LiScGe2O6 [P21/c] | r2SCAN shifted to the HSE06 gap | refractive index at long wavelengths 1.78 | electronic permittivity 3.17 | refractive index at 589 nm 1.80 | birefringence at long wavelengths 0.008 | birefringence at 589 nm 0.010 | Abbe number 48